First-principles data

Crystal & Space group & System & measured & Functional & Remark & Result \\
\hline
CaLa3Ni8 & R3m & - & - & DFT (r2SCAN) & - & unscreened plasma energy of free electrons 2.64 eV; lowest plasmon 11.15 eV; plasmonic quality −ε1/ε2 at 633 nm 0.01; sunlight absorbed by an opaque piece 40 %; daylight through a 10 nm film 22 %; width of hyperbolic range 0.00 eV \\
Mg4VRh5 & P4/mmm & - & - & DFT (r2SCAN) & - & states at the Fermi level per eV per atom of its element (V 3d) 1.47; states at the Fermi level per eV per atom of its element (Rh 4d) 0.50 \\
AmIrIn & P-62m & - & - & DFT (r2SCAN) & - & states at Fermi level with spin-orbit coupling 1.05 per eV per atom \\
Sc3CO2 & P-3m1 & - & - & DFT (r2SCAN) & - & formation energy -2.48 eV per atom \\
MoNi4 & I4/m & -0.75% uniaxial strain parallel to [110] & - & DFT (PBEsol) & - & density of states within about 0.2 eV of the Fermi level 1.029 states/eV per atom; energy relative to the unstrained cell 0.528 meV/atom; uniaxial stress, positive in tension -1.751 GPa \\
Ni2AuCu & P4mm & (110) surface, 7.7 Å film & - & hybrid DFT (HSE06) & - & magnetic moment 0.45 μB per atom \\
YCu6Al6 & Immm & - & - & DFT (r2SCAN) & - & field gradient Vzz (Y) -0.83 ×10²¹ V/m²; field gradient's asymmetry (Y) 0.44 \\
Sn0.619W0.381S2 & P-3m1 & random-alloy phase & - & r²SCAN+rVV10 & - & mean nearest neighbour distances (Sn–S) 2.58 Å; mean nearest neighbour distances (W–S) 2.45 Å \\
Cu2CdSiSeSTe2 & P1 & - & - & HLE17 & - & electron effective mass 0.16 electron masses \\
9R-BaGeO3 & - & - & - & hybrid DFT (HSE06) & - & formation energy -2.25 eV per atom \\
Hf3Pb & Cmcm & - & - & SevenNet-0 (machine-learned potential) & doubtful & bulk modulus 107 GPa \\
Cu2HgSiSe4 & Pmn21 & Al on Si's site & - & r²SCAN with HSE06 band edges & - & transition level above valence band (0/-1) 0.04 eV; transition level below conduction band (0/-1) 1.01 eV \\
SnO2(100) [P4_2/mnm]/MgSiN2(100) [Pna2_1] junction & - & - & - & r²SCAN+rVV10 & - & work of separation 2.41 J/m²; shortest distance across 1.68 Å; interface dipole 1.98 eV \\
HfIr2Al3 & Pmc2_1 & - & - & DFT (r2SCAN) & - & shear modulus 80.8 GPa; Young's modulus 211 GPa; Poisson ratio 0.31; density 11.4 g/cm³; hydrostatic bulk modulus 177 GPa; universal anisotropy index 0.11 \\
NdPt2B2C & I4/mmm & - & - & r²SCAN with the coupling to phonons & - & Sommerfeld coefficient γ in r2SCAN 9.80 mJ/(mol K²) \\
cubic BN & - & - & linear thermal expansion coefficient = 1.15 10⁻⁶/K (cubic, zinc blende, X-ray measurement) & DFT (r2SCAN) & - & mean linear thermal expansion at 300 K 1.8 ppm/K; mean linear thermal expansion from 300 to 1000 K 4.2 ppm/K; fully quasi harmonic thermal expansion at 300 K 1.8 ppm/K; mean Gruneisen parameter at 300 K 0.91; thermal pressure at 300 K 2.0 MPa/K; zero point swelling 1.19 % of volume \\
In2Te3 & I41md & - & - & DFT (PBEsol) & without LO-TO splitting & highest zone-center phonon 201 cm⁻¹ \\
Rh2O3 & Pbcn & holes & - & r²SCAN+SOC & The undoped crystal's own electrons and holes change the coefficient by 10 μV/K or more up to 10¹⁸ per cm³ at 600 K and up to 10¹⁹ at 900 K, and the second set's often at heavier doping and lower temperature too. Those values, of which some even have their sign reversed, hang on the gap, and on giving electrons and holes the same relaxation time. r2SCAN usually makes a gap too narrow. HSE06 gives these bands a gap of 2.53 eV & Seebeck coefficient at 300 K (doping 1e+18 per cm³) 716 μV/K; Seebeck coefficient at 300 K (doping 1e+19 per cm³) 518 μV/K; Seebeck coefficient at 300 K (doping 1e+20 per cm³) 326 μV/K; Seebeck coefficient at 300 K (doping 1e+21 per cm³) 164 μV/K \\
C12H15N2O4Re & P-1 & - & - & r²SCAN+rVV10 & - & calculated band gap 3.97 eV \\
Al3P2Sb & P3m1 & -2.4% uniaxial strain parallel to [11-20] & - & DFT (PBEsol) & - & lowest optical phonon at the zone centre (negative if imaginary) 55.81 cm⁻¹; mean lattice thermal conductivity at 300 K 24.62 W/(m K); lattice thermal conductivity across the c axis at 300 K 29.99 W/(m K); lattice thermal conductivity along the c axis at 300 K 13.89 W/(m K); mean lattice thermal conductivity at 300 K with a single isotope of each element 24.87 W/(m K) \\
YPdZn & Pnma & - & - & r²SCAN+rVV10 & - & shear modulus 26 GPa; Young's modulus 72 GPa \\
SrNb4O6(001) [P4/mmm]/NbPd3(001) [I4/mmm] junction & - & - & - & r²SCAN+rVV10 & - & work of separation 1.97 J/m²; shortest distance across 2.13 Å; contact potential -1.43 eV \\
Zr2Rh3Si4 & Cmce & - & - & DFT (r2SCAN) & - & wavelength (dip in reflectance) 410 nm; reflectance (dip in reflectance) 40 % \\
AgPdRhO4 & Imma & temperature: 300 K & - & DFT (r2SCAN) & - & frequency below which heat is carried in 100 nm grains (50%) 161 cm-1; frequency below which heat is carried in 100 nm grains (90%) 315 cm-1 \\